With DFT-r2SCAN, we obtain for La2PdZn4Si3 (P-4m2) an absorption cross section per particle volume (C_abs/V) for a small sphere immersed in water, 400 to 700 nm of 13 μm²/μm³ and an absorption cross section per particle volume (C_abs/V) for a small sphere immersed in water, 700 to 1350 nm of 4.7 μm²/μm³.

With DFT-r2SCAN, we obtain for Sc4Ni2Cu3 (P-3m1) an E_f of -0.28 eV per atom.

With DFT-r2SCAN, we obtain for ScMgCu2 (P4/mmm) an average net Bader charge per Sc atom of 1.50 e, an average net Bader charge per Mg atom of 1.53 e and an average net Bader charge per Cu atom of -1.51 e.

Calculations on a Te monovacancy in chalcopyrite silver indium telluride (at the chemical potential limit most favorable to the defect) with r²SCAN+rVV10 with HSE06 band edges yield a formation energy (charge +2, Fermi level at VBM) of 1.59 eV, a formation energy (charge 0, Fermi level at VBM) of 1.61 eV and a formation energy (charge -2, Fermi level at VBM) of 3.37 eV.

With DFT-r2SCAN, we obtain for Cu3SnS4 (P-43m) a B_0 of 81 GPa.

Calculations on the (111) surface of ErAu (Pm-3m) (ending in half a plane of Au over Er) with DFT-r2SCAN yield a surface energy per unit area of 1.23 J/m².

Calculations on a Li substitutional on Cd in rubidium cadmium chloride (Pnma) (at the chemical potential limit most favorable to the defect) with r²SCAN+rVV10 with HSE06 band edges yield a formation energy (charge +1, Fermi level at VBM) of 1.26 eV, a formation energy (charge 0, Fermi level at VBM) of 1.85 eV and a formation energy (charge -1, Fermi level at VBM) of 2.88 eV.

With r²SCAN+U, we obtain for CrSnO4 (P2_1/c) (T/K = 300) a phonon frequency below which 50% of the heat is carried for a grain size of 100 nm of 111 cm-1 and a phonon frequency below which 90% of the heat is carried for a grain size of 100 nm of 290 cm-1.

Calculations on La2MgSn (P4/mmm) with DFT-r2SCAN yield an unscreened intraband plasma energy of 3.06 eV, a lowest unscreened intraband plasma energy over electric-field directions of 2.84 eV, an energy of the lowest plasmon mode of 11.71 eV, a plasmonic quality factor −ε_1/ε_2 at 633 nm of 0.09, a solar absorptivity of the opaque material of 43 % and a visible light transmission (VLT) through a 10 nm film of 26 %.

Calculations on Y3As2Bi (P-3m1) with DFT-PBEsol yield a minimum optical phonon frequency ω_min at the Γ point (imaginary modes negative) of 83.79 cm-1.

Calculations on Pd3Cu2Zn (P4/mmm) with DFT-r2SCAN yield an average volume per atom of 13.4 Å³ per atom.

With r²SCAN+rVV10, we obtain for Rh2PdSn(1 0 0) (I4/mmm) (slab thickness = 6.1 Å) a density of states N(E) averaged over approximately E_F ± 0.2 eV of 1.228 states/eV per atom.